When trigonal CoRbO₆Br (space group P312) is calculated with MACE-MPA-0 (machine-learned potential), the volume of the unit cell is 132.7 Å³ and the number of atoms in the cell is 9. When orthorhombic AlRu₄Ta₃ (space group Cmmm) is calculated with DFT-r2SCAN, the unit cell volume (Z = 2) is 241.1 Å³ and the volume per atom is 15.07 Å³. When cubic Ni₇W (space group Fm3̄m) is calculated with DFT-PBEsol, the conventional cell volume (Z = 4) is 351.8 Å³. When Sc3Zn11 (space group Immm) is calculated with DFT-r2SCAN, the conventional cell volume is 447.7 Å³ and the number of formula units Z is 2. We ran PET-OMat-S (machine-learned potential) on monoclinic Sc₄Si₅Ge₃ (space group Cm) and found that its volume of the unit cell (24 atoms) is 419.2 Å³. We ran r2SCANh on GaBr3 (space group P21/c) and found that its unit cell volume (Z = 4) is 558.7 Å³. When monoclinic Cu₃TiP₄O₁₆ (space group Pm) is calculated with DFT-r2SCAN, the cell volume is 295.0 Å³, the number of atoms in the cell is 24 and the volume per atom is 12.29 Å³. When YGaN2 (space group P4/mmm) is calculated with PET-MAD-S 1.6 (machine-learned potential), the cell volume V (4 atoms) is 50.20 Å³.